{"formula": "La3ZnGe", "sg": "P-1", "xc": "r2SCAN", "(ρλ)_max (worst transport axis) [×10⁻¹⁶ Ω m²]": 64.4, "degree of spin polarization of the current [%]": 28}
{"formula": "CuZnSnO4", "sg": "Imma", "case": "at 300 K", "xc": "r2SCAN", "cubic anharmonicity of the forces at classical thermal amplitudes as a percentage of the harmonic term": 17, "percentage share of four-phonon interactions in the scattering of heat-conducting phonons": 5, "tunnelling contribution as a percentage of thermal conductivity": 2}
{"formula": "rhombohedral GeS3Te4Y8", "sg": "R-3m, no. 166", "xc": "HSE06", "computed band gap with SOC [eV]": 0.00}
{"formula": "cubic ordered Ge0.125Si0.875", "sg": "P-43m, no. 215", "case": "In atom occupying a Ge lattice site", "xc": "r2SCAN with HSE06 band edges", "(0/−) thermodynamic transition level above the valence band edge [eV]": 0.05, "(0/−) thermodynamic transition level below the conduction band edge [eV]": 0.92}